Calculated properties

Task: estimate the r2SCAN result for LiMgPO4 (Pnma) (temperature: 300).
Answer: LTC in the direction of easiest heat flow at 300 K from the phonon Boltzmann equation at the r2SCAN level 6.23 W/(m K), isotope-pure κph at T = 300 K, averaged over directions (BTE, r2SCAN) 5.35 W/(m K), four-phonon contribution to the total scattering rate of heat-carrying phonons at 300 K (BTE, r2SCAN) 10 % and thermal-conductivity-weighted median phonon mean free path at 300 K from r2SCAN BTE calculations 19.6 nm

Task: estimate the r2SCAN+D4 result for HgCdAsBr (Pmma).
Answer: density 6.28 g/cm³ and E_hull (compound itself excluded from the hull) 11 meV/atom

Task: estimate the r2SCAN result for Sc2PdPt (Fm-3m).
Answer: density 9.16 g/cm³, E_hull (compound itself excluded from the hull) -7 meV/atom, cohesion energy 5.59 eV per atom and electronic density of states at the Fermi level N(EF) 0.56 per eV per atom

Task: estimate the r2SCAN+rVV10 result for CsSb4O6I (P6/mmm).
Answer: density 5.04 g/cm³, E_hull (compound itself excluded from the hull) 36 meV/atom and cohesion energy 4.01 eV per atom

Q: What does HSE06@PBE give for antifluorite dilithium sulfide?
A: The computed band gap is 4.3 eV.

Task: estimate the PBEsol result for ordered Mg3Sb0.5As1.5 (Cm).
Answer: mean interatomic distance between antimony and its 7 nearest neighbouring atoms 2.881 Å and mean interatomic distance between arsenic and its 7 nearest neighbouring atoms 2.782 Å

Q: What does a calculation of effective masses (r2SCAN on HSE06's structure, without spin-orbit coupling) give for thallium thiogallate (TlGaS2) (C2/c)?
A: The hole effective mass in the lightest direction is 0.56 m0, the maximum eigenvalue of the hole effective-mass tensor is 1.89 m0, the splitting between the top two valence bands at the VBM is 0.92 eV, the closest approach in energy of the next band to the lowest conduction band in the vicinity of the CBM is 1.27 eV and the smallest separation ΔE_min to the next band for near-edge hole states is 0.54 eV.

Task: estimate the Tersoff (force field) result for zinc-blende Si0.5Ge0.5 (+1.5% isotropic strain within the (001) plane).
Answer: lowest zone-centre optic mode frequency (negative when imaginary) 431.8 1/cm

Task: estimate the PBEsol result for 2H-carborundum (+3% isotropic strain within the (0001) plane).
Answer: bulk modulus B0 178 GPa
Measurements on unstrained SiC (β (cubic), F-43m) find a bulk modulus of 224 GPa.

Task: estimate the HSEsol result for double perovskite Cs2CuInBr6.
Answer: net magnetization 0.0 Bohr magnetons per atom

Q: What does PW91 give for zirconium(II) fluoride (ZrF2) (I4/mmm)?
A: The density of electronic states g(E) within roughly 0.2 eV on either side of the Fermi level is 0.672 states/eV per atom and the average electron speed at the Fermi level is 2.676 10⁵ m/s.

Q: What does r2SCAN+D4 give for nitrogen(III) oxide (N2O3) (P2_1/m)?
A: The formation energy from the elements is 0.0 eV per atom.

Q: What does r2SCAN+rVV10 give for LiRaCl3 (P4/mbm)?
A: The computed direct band gap is 5.20 eV.

Q: What does r2SCAN+rVV10 give for MnIr2Se4 (Fd-3m)?
A: The computed direct band gap is 0.86 eV.

Task: estimate the Boltzmann equation in PET-MAD, on a structure that the potential relaxed and DFT didn't result for Cs2NiP2 (Cmcm) (temperature: 300).
Answer: average phonon thermal conductivity at 300 K from Boltzmann transport with an ML potential 0.92 W/(m K), lattice thermal conductivity along the most conductive direction at 300 K from the Boltzmann transport equation with a machine-learned potential 1.38 W/(m K), min. principal κL (300 K, BTE, MLIP) 0.57 W/(m K), ratio of maximum to minimum directional lattice thermal conductivity at 300 K from the Boltzmann transport equation with a machine learning interatomic potential 2.43, mean lattice contribution to the thermal conductivity at 300 K with all elements monoisotopic (Boltzmann equation, machine-learnt potential) 0.93 W/(m K) and mean frequency-normalised phonon linewidth at 300 K from MLIP-based Boltzmann transport 3.4 %

Task: estimate the r2SCAN result for LiCuSb (F-43m).
Answer: density 5.89 g/cm³, E_hull (compound itself excluded from the hull) 1 meV/atom, cohesion energy 3.02 eV per atom and electronic density of states at the Fermi level N(EF) 0.37 per eV per atom

Q: What does PBE give for Lu2Hf2SiS3 (P6_3/mmc) (NM calculation)?
A: The formation energy from the elements is -1.3 eV per atom.

Q: What does PBE give for hexagonal close-packed elemental magnesium (P = 8 GPa)?
A: The density of electronic states g(E) within roughly 0.2 eV on either side of the Fermi level is 0.365 states/eV per atom, the average electron speed at the Fermi level is 9.688 10⁵ m/s, the Drude ħω_p (rms average over x, y and z) is 7.597 eV, the ωp (basal plane) is 7.439 eV, the intraband plasma energy for polarisation parallel to the c axis is 7.903 eV and the direction-averaged ρλ is 9.625 10⁻¹⁶ Ω m².

Q: What does r2SCAN give for GaAl2N3 (I4/mmm) (-2.25% biaxial strain in the (100) plane)?
A: The V/N is 8 Å3/atom.

Task: estimate the PBEsol+DMFT at 600 K with a fixed double counting result for LuMn2Si2 (I4/mmm) (double counting: fixed, kelvin: 600).
Answer: magnetic-ion share of the DMFT DOS at the gap edge where that share is smaller (0 if gapless or if a wide band sets the gap) 0.0 % and DMFT average long-lived local moment per Mn atom 2.0 Bohr magnetons

Task: estimate the PBE result for Sc2AlN3 (P-3m1) (under uniaxial strain of +2.4% in the [0001] direction).
Answer: mean ε_trans -0.344 %

Task: estimate the PBEsol result for zinc-blende cadmium(II) telluride (-2% isotropic strain within the (001) plane).
Answer: lowest zone-centre optic mode frequency (negative when imaginary) 143.5 1/cm

Q: What does AMSET in r2SCAN give for Li4Zn3O5 (C2) (temperature: 300, carriers: holes, doping: 19)?
A: The p-type carrier mobility at 300 K computed with AMSET is 9 cm2/V·s, the thermoelectric power from AMSET for 10¹⁹ holes/cm³ at 300 K is 362 uV/K and the AMSET-calculated p-type power factor maximized over carrier concentration at 300 K is 12.1 μW/(cm K²).

Task: estimate the r2SCAN+rVV10 result for ordered Zr3N3I1.5Cl2.5 (P1).
Answer: density 4.41 g/cm³, E_hull (compound itself excluded from the hull) 31 meV/atom and cohesion energy 5.65 eV per atom